Within r²SCAN, Fr2PuF6 in P-3m1 is found to have a hull distance of 0.0 meV atom⁻¹, a density of 6.80 g/cm³ and a formation enthalpy with spin-orbit coupling of -3.523 eV atom⁻¹.